Computed values

Compound; Symmetry; Method; Result
Ca2BiO4; No. 55; r2SCAN; unit cell volume (Z = 2) 200.2 Å³
RbIF8; Amm2; r2SCAN; "unit cell volume 307.8 Å³; number of formula units Z 2; volume per atom 15.39 Å³"
Ti7PtAg4; C2/m; PET-OMat-S (machine-learned potential); unit cell volume (24 atoms) 405.1 Å³
Ag2HgGeTe4; I-4; r2SCAN+rVV10; unit cell volume (Z = 2) 507.0 Å³